Computed values

Compound, Space group, Theory, Result
GaRhRuNb, "F-43m, cubic", r2SCAN meta-GGA, cell volume (Z = 4) 236.1 Å³
CoIrRuW, "Pmmm, orthorhombic", DFT (PBEsol), cell volume (Z = 1) 52.89 Å³; volume per atom 13.22 Å³
ordered Sr0.5Ca0.5B6, "P4/mmm, tetragonal", r2SCAN meta-GGA, cell volume (14 atoms) 144.3 Å³; volume per atom 10.31 Å³
HgI, "Cmme, orthorhombic", optB88-vdW, cell volume (8 atoms) 319.5 Å³
CoZr6As2, "P-62m, hexagonal", r2SCAN meta-GGA, cell volume 174.2 Å³; number of atoms in the cell 9
TeO2, "P212121, orthorhombic", r2SCAN+rVV10, cell volume (12 atoms) 181.7 Å³
Si7Ge, "P-43m, cubic", DFT-LDA, cell volume 160.3 Å³; number of formula units Z 1; volume per atom 20.03 Å³
FeSc6Sb2, "P-62m, hexagonal", r2SCAN meta-GGA, cell volume (Z = 1) 199.8 Å³
Y2SiI2, "R-3m, rhombohedral", r2SCAN+rVV10, "cell volume (hexagonal axes, 15 atoms) 484.3 Å³"
HfW2TaSi4, Pm, PET-OMat-S (machine-learned potential), cell volume 244.5 Å³; number of formula units Z 2
Mg3Y2O6, R3m, HSE06 hybrid DFT, "cell volume (hexagonal axes, Z = 3) 449.5 Å³"
GaInZnTe4, "I-4, tetragonal", WC, cell volume (14 atoms) 431.7 Å³